First-principles data

Ca$_{4}$P$_{2}$O (001) [I4/mmm] on PbCl$_{2}$ (100) [Pnma] was studied in r²SCAN+rVV10, where its interface dipole equals -0.84 eV.